r2SCAN+rVV10 run on Cs3NbTe2S2 [Fmm2] finished: bandgap pressure coefficient α_P = -19.2 meV/GPa, theoretical V(dE_g/dV) = 0.28 eV, theoretical V(∂E_g^dir/∂V) = 0.04 eV, bulk modulus B = 14.4 GPa
r2SCAN+rVV10 run on monoclinic Ba6BiP3 [#11] finished: bandgap pressure coefficient α_P = -62.5 meV/GPa, theoretical V(dE_g/dV) = 1.81 eV, theoretical V(∂E_g^dir/∂V) = 1.81 eV, bulk modulus B = 28.9 GPa
r2SCAN+rVV10 run on TeSe2 [P2] finished: bandgap pressure coefficient α_P = -138 meV/GPa, theoretical V(dE_g/dV) = 2.25 eV, theoretical V(∂E_g^dir/∂V) = 3.55 eV, bulk modulus B = 16.4 GPa
r2SCAN+U run on Ba4LaCrTi4O15 [Cmmm] finished: bandgap pressure coefficient α_P = -12.1 meV/GPa, theoretical V(dE_g/dV) = 2.21 eV, logarithmic volume derivative of the magnetic moment = 0.23, bulk modulus B = 182 GPa
r2SCAN+rVV10 run on triclinic C16H36Ag2N8O8 [#2] finished: bandgap pressure coefficient α_P = 121 meV/GPa, theoretical V(dE_g/dV) = -1.91 eV, theoretical V(∂E_g^dir/∂V) = -1.93 eV, bulk modulus B = 15.8 GPa
r2SCAN+rVV10 run on triclinic C9H16O4 [#2] finished: bandgap pressure coefficient α_P = -19.5 meV/GPa, theoretical V(dE_g/dV) = 0.26 eV, theoretical V(∂E_g^dir/∂V) = 0.44 eV, bulk modulus B = 13.5 GPa
r2SCAN+rVV10 run on Tl2ZrSe3 [P21/m] finished: bandgap pressure coefficient α_P = -127 meV/GPa, theoretical V(dE_g/dV) = 4.43 eV, theoretical V(∂E_g^dir/∂V) = 4.40 eV, bulk modulus B = 34.9 GPa
r2SCAN+U+rVV10 run on monoclinic C2H8N2O7V2Zn2 [#4] finished: bandgap pressure coefficient α_P = -20.7 meV/GPa, theoretical V(dE_g/dV) = 0.94 eV, theoretical V(∂E_g^dir/∂V) = 1.44 eV, bulk modulus B = 45.3 GPa
r2SCAN+rVV10 run on monoclinic Sr6Sb2AsP [#14] finished: bandgap pressure coefficient α_P = 45.5 meV/GPa, theoretical V(dE_g/dV) = -1.56 eV, theoretical V(∂E_g^dir/∂V) = -1.56 eV, bulk modulus B = 34.3 GPa
r2SCAN+rVV10 run on C14H12BrNO [P-1] finished: bandgap pressure coefficient α_P = -54.7 meV/GPa, theoretical V(dE_g/dV) = 0.66 eV, theoretical V(∂E_g^dir/∂V) = 0.66 eV, bulk modulus B = 12.1 GPa
r²SCAN run on monoclinic Ag2Zn2TeO6 [#12] finished: bandgap pressure coefficient α_P = 32.0 meV/GPa, theoretical V(dE_g/dV) = -2.07 eV, theoretical V(∂E_g^dir/∂V) = -1.36 eV, bulk modulus B = 64.7 GPa
r2SCAN+U run on tetragonal Sr2MnNbO6 [#139] finished: bandgap pressure coefficient α_P = -16.7 meV/GPa, theoretical V(dE_g/dV) = 2.65 eV, theoretical V(∂E_g^dir/∂V) = 2.19 eV, logarithmic volume derivative of the magnetic moment = 0.22, bulk modulus B = 159 GPa
r²SCAN run on tetragonal Cu2InGaS4 [#121] finished: bandgap pressure coefficient α_P = 49.2 meV/GPa, theoretical V(dE_g/dV) = -3.95 eV, theoretical V(∂E_g^dir/∂V) = -3.95 eV, bulk modulus B = 80.2 GPa
r²SCAN run on BaSrHfZrO6 [F-43m] finished: bandgap pressure coefficient α_P = 14.8 meV/GPa, theoretical V(dE_g/dV) = -2.50 eV, theoretical V(∂E_g^dir/∂V) = -2.50 eV, bulk modulus B = 169 GPa
r2SCAN+rVV10 run on C22H18CuN2O18Yb2 [P-1] finished: bandgap pressure coefficient α_P = -34.2 meV/GPa, theoretical V(dE_g/dV) = 0.67 eV, theoretical V(∂E_g^dir/∂V) = 0.70 eV, bulk modulus B = 19.7 GPa
r2SCAN+rVV10 run on tetragonal ordered Ba0.75Ca0.25S [#123] finished: bandgap pressure coefficient α_P = -48.1 meV/GPa, theoretical V(dE_g/dV) = 2.34 eV, theoretical V(∂E_g^dir/∂V) = 2.34 eV, bulk modulus B = 48.7 GPa
r²SCAN run on trigonal Ba3SrBi2O9 [#164] finished: bandgap pressure coefficient α_P = 52.5 meV/GPa, theoretical V(dE_g/dV) = -5.15 eV, theoretical V(∂E_g^dir/∂V) = -4.60 eV, bulk modulus B = 98.1 GPa
r²SCAN run on tetragonal KCuF3 [#140] finished: bandgap pressure coefficient α_P = -64.0 meV/GPa, theoretical V(dE_g/dV) = 3.85 eV, theoretical V(∂E_g^dir/∂V) = 3.80 eV, logarithmic volume derivative of the magnetic moment = 0.09, bulk modulus B = 60.1 GPa
r²SCAN run on tetragonal Sr2CuO2F2 [#139] finished: bandgap pressure coefficient α_P = 2.1 meV/GPa, theoretical V(dE_g/dV) = -0.21 eV, theoretical V(∂E_g^dir/∂V) = -0.38 eV, logarithmic volume derivative of the magnetic moment = 0.23, bulk modulus B = 100 GPa
r2SCAN+rVV10 run on orthorhombic Rb2Cu2ZrTe4 [#21] finished: bandgap pressure coefficient α_P = -90.0 meV/GPa, theoretical V(dE_g/dV) = 2.44 eV, theoretical V(∂E_g^dir/∂V) = 1.36 eV, bulk modulus B = 27.1 GPa
r2SCAN+U run on trigonal NiGeF6 [#163] finished: bandgap pressure coefficient α_P = 33.1 meV/GPa, theoretical V(dE_g/dV) = -1.97 eV, theoretical V(∂E_g^dir/∂V) = -1.76 eV, logarithmic volume derivative of the magnetic moment = -0.03, bulk modulus B = 59.4 GPa
r²SCAN run on monoclinic BaMg2Al2N4 [#8] finished: bandgap pressure coefficient α_P = 2.6 meV/GPa, theoretical V(dE_g/dV) = -0.35 eV, theoretical V(∂E_g^dir/∂V) = -0.65 eV, bulk modulus B = 136 GPa
r2SCAN+rVV10 run on orthorhombic BaLa2Te4 [#63] finished: bandgap pressure coefficient α_P = -76.4 meV/GPa, theoretical V(dE_g/dV) = 2.98 eV, theoretical V(∂E_g^dir/∂V) = 2.76 eV, bulk modulus B = 39.0 GPa
r²SCAN run on monoclinic Dy2MoO6 [#15] (remark: 4f levels left out) finished: bandgap pressure coefficient α_P = -20.6 meV/GPa, theoretical V(dE_g/dV) = 2.67 eV, theoretical V(∂E_g^dir/∂V) = 2.74 eV, bulk modulus B = 130 GPa